DFT results

Formula  Symmetry  measured  Theory  Result
Sr3PbTe4  Pmmm  -  r²SCAN shifted to the HSE06 gap+SOC  refractive index in the long-wavelength limit 2.83; high-frequency relative permittivity 8.02; n at 589 nm 3.44; double refraction at long wavelengths 0.316; birefringence Δn at 589 nm 0.989; E_onset (direct absorption, α = 1/μm) 1.81 eV
Mg2(SeO3)F2  Pnma  -  r²SCAN shifted to the HSE06 gap  refractive index in the long-wavelength limit 1.66; high-frequency relative permittivity 2.77; n at 589 nm 1.68; double refraction at long wavelengths 0.096; birefringence Δn at 589 nm 0.102; reciprocal dispersive power 52
Tl3PuS3  P21/m  -  r²SCAN+rVV10 shifted to the HSE06 gap  refractive index in the long-wavelength limit 2.73; high-frequency relative permittivity 7.46; n at 589 nm 2.90; double refraction at long wavelengths 0.089; birefringence Δn at 589 nm 0.109; E_onset (direct absorption, α = 1/μm) 1.55 eV
CaBe2(PO4)2  P21/c  refractive index 1.595 (hurlbutite, single crystal, at 589 nm, least principal value)  r²SCAN shifted to the HSE06 gap  refractive index in the long-wavelength limit 1.60; high-frequency relative permittivity 2.56; n at 589 nm 1.61; double refraction at long wavelengths 0.010; birefringence Δn at 589 nm 0.011; reciprocal dispersive power 89
Ti3Sn2V(PO4)6  R3  -  r²SCAN+U shifted to the HSE06 gap  refractive index in the long-wavelength limit 1.88; high-frequency relative permittivity 3.55; n at 589 nm 1.82; double refraction at long wavelengths 0.161; birefringence Δn at 589 nm 0.218; E_onset (direct absorption, α = 1/μm) 1.65 eV
C19H20O4  P1  -  r²SCAN+rVV10 shifted to the HSE06 gap  refractive index in the long-wavelength limit 1.70; high-frequency relative permittivity 2.89; n at 589 nm 1.73; double refraction at long wavelengths 0.238; birefringence Δn at 589 nm 0.261; reciprocal dispersive power 35
Ba3TeO6  R-3  -  r²SCAN shifted to the HSE06 gap  refractive index in the long-wavelength limit 1.88; high-frequency relative permittivity 3.53; n at 589 nm 1.91; double refraction at long wavelengths 0.021; birefringence Δn at 589 nm 0.023; reciprocal dispersive power 44
CrGeMoO6  P42nm  -  r²SCAN+U shifted to the HSE06 gap  refractive index in the long-wavelength limit 2.39; high-frequency relative permittivity 5.72; n at 589 nm 2.58; double refraction at long wavelengths 0.102; birefringence Δn at 589 nm 0.052; E_onset (direct absorption, α = 1/μm) 2.38 eV
La2SiO4(CO3)  P-1  -  r²SCAN shifted to the HSE06 gap  refractive index in the long-wavelength limit 1.80; high-frequency relative permittivity 3.23; n at 589 nm 1.82; double refraction at long wavelengths 0.084; birefringence Δn at 589 nm 0.088; reciprocal dispersive power 58
PrScS3  Pnma  -  r²SCAN shifted to the HSE06 gap  refractive index in the long-wavelength limit 2.60; high-frequency relative permittivity 6.75; n at 589 nm 2.79; double refraction at long wavelengths 0.060; birefringence Δn at 589 nm 0.083; reciprocal dispersive power 10
Rb2NdYSe4  P2/m  -  r²SCAN+rVV10 shifted to the HSE06 gap  refractive index in the long-wavelength limit 2.27; high-frequency relative permittivity 5.14; n at 589 nm 2.42; double refraction at long wavelengths 0.113; birefringence Δn at 589 nm 0.159; E_onset (direct absorption, α = 1/μm) 3.25 eV
Cs2KPmCl6  P21/c  -  r²SCAN+rVV10 shifted to the HSE06 gap  refractive index in the long-wavelength limit 1.63; high-frequency relative permittivity 2.66; n at 589 nm 1.65; double refraction at long wavelengths 0.004; birefringence Δn at 589 nm 0.004; reciprocal dispersive power 44
In3MoO7  P21  -  r²SCAN+U shifted to the HSE06 gap  refractive index in the long-wavelength limit 2.30; high-frequency relative permittivity 5.28; n at 589 nm 2.50; double refraction at long wavelengths 0.197; birefringence Δn at 589 nm 0.225; E_onset (direct absorption, α = 1/μm) 2.20 eV
Pb2RuF8  C2/m  -  r²SCAN shifted to the HSE06 gap  refractive index in the long-wavelength limit 1.73; high-frequency relative permittivity 2.99; n at 589 nm 1.76; double refraction at long wavelengths 0.053; birefringence Δn at 589 nm 0.061; E_onset (direct absorption, α = 1/μm) 3.94 eV
(H3O)2SiF6·2H2O  P21/c  -  r²SCAN+rVV10 shifted to the HSE06 gap  refractive index in the long-wavelength limit 1.39; high-frequency relative permittivity 1.92; n at 589 nm 1.39; double refraction at long wavelengths 0.019; birefringence Δn at 589 nm 0.020; reciprocal dispersive power 120
K2AuTaS4  Fddd  -  r²SCAN+rVV10 shifted to the HSE06 gap  refractive index in the long-wavelength limit 2.23; high-frequency relative permittivity 4.97; n at 589 nm 2.36; double refraction at long wavelengths 0.180; birefringence Δn at 589 nm 0.207; reciprocal dispersive power 12